Simulation summary

Task: estimate the DFT (r2SCAN) result for Ba₅Eu (Cmmm).
Answer: cohesive energy 2.06 eV/atom, states at Fermi level 0.79 per eV per atom, unenhanced Sommerfeld coefficient 11.22 mJ/(mol K²) and density 3.68 g/cm³

Task: estimate the DFT (r2SCAN) result for cubic strontium difluoride (SrF2) (started as Pnma) (remark: doubtful: a label or description may not fit the structure that was computed).
Answer: entropy at 298.15 K 80.31 J/(mol K)
In the lab, it shows a standard entropy of 19.6 cal/(mol K) (single crystal, 298 K).